Simulation summary

formula; space group; system; functional; specific surface energy [J/m2]
MgSiTe3; P-1, No. 2; (001) face; r2SCAN+rVV10; 0.2
calcium phosphide (CaP7); P2_1/c, No. 14; (001) face, outermost layer CaP, subsurface 2 P; DFT (r2SCAN); 0.7
Ti4GeN3; P6_3/mmc, No. 194; (10-11) face; DFT (r2SCAN); 1.8
tungsten molybdenum oxide (WMo2O8); P-3m1, No. 164; (0001) face; DFT (r2SCAN); 0.2
aluminium chloride; C2/m, No. 12; (021) face; r2SCAN+rVV10; 0.2
intermetallic VW; Fd-3m, No. 227; (221) face; DFT (r2SCAN); 3.3
cesium titanium telluride (Cs2TiTe3); Cmcm, No. 63; (021) face; r2SCAN+rVV10; 0.3
CuNbO3F; P-1, No. 2; (1-10) face; r2SCAN+U; 0.8